Simulation summary

r2SCAN+rVV10 gives RuRbBrF5 [Amm2] a unit cell volume of 315.4 Å³ and a number of formula units Z of 2.